Calculated properties

- triclinic Au1 K1 O8 Se2 [#2]: MACE-MPA-0 (machine-learned potential) min. optical phonon freq. at Γ (imag. as negative) 49.00 cm-1
- MoSi2 on Si(110), with segregated Ir: r2SCAN areal energy density of the interface 1.09 J/m²
- orthorhombic Ga3 N8 Sc5 [#47]: PBEsol average electron effective mass 0.24 m_0
- cubic C6 Cr23 [#225]: r2SCAN formation energy 0.09 eV/atom [measured: formation enthalpy -364.84 kJ/mol, or -0.13039 eV/atom]
- Ho2Si2O7 [Pnma], at 600 K: r2SCAN lattice thermal conductivity along the a axis within a single 100 nm grain 1.9 W/m-K, b-axis lattice thermal conductivity of a single 100 nm grain 2.5 W/m-K, κL along c in a single 100 nm grain 2.3 W/m-K
- Sc3InSe [P21/m]: r2SCAN Sc 3d partial density of states at the Fermi level per eV per Sc atom 0.81, In 5s partial density of states at the Fermi level per eV per In atom 0.017, In 5p partial density of states at the Fermi level per eV per In atom 0.26, Se 4p partial density of states at the Fermi level per eV per Se atom 0.036
- orthorhombic C2 Ge2 La5 [#55], (110) facet, top layer Ge, then Ge and La: r2SCAN work function Φ 3.17 eV
- Al2O3-Ta2O5 glass (molar ratio 95:5): r²SCAN with HSE06's shift (remark: a learned potential made the glass) theoretical Tauc optical gap 5.401 eV, refractive index (633 nm) 1.703
- BiScO4 [Cmmm]: r2SCAN specific heat at constant volume at 298 K 0.366 kJ/(kg K)
- TaNiIr [P63/mmc]: r2SCAN second-order elastic constant C11 464 GPa, second-order elastic constant C12 278 GPa, second-order elastic constant C13 140 GPa, second-order elastic constant C33 572 GPa, second-order elastic constant C44 84.2 GPa
- KLaSTe [R3m]: PBEsol min. optical phonon freq. at Γ (imag. as negative) 89.13 cm-1, κl,avg (300 K) 2.138 W/m-K, basal-plane (⊥ c) lattice thermal conductivity at T = 300 K 2.652 W/m-K, κL along the c axis at 300 K 1.110 W/m-K, lattice thermal conductivity (κxx + κyy + κzz)/3 at 300 K with one isotope per element 2.163 W/m-K
- tetragonal Rh1 Zn4 Zr5 [#123]: r2SCAN imaginary part of the interband dielectric function at 3 eV 12, imaginary part of the interband dielectric function at 5 eV 7.6